Calculated properties

With DFT-PBEsol, we obtain for K$_{3}$HF$_{2}$ [Immm] a volume of the conventional unit cell of 234.3 Å³ and a number of atoms in the cell of 12.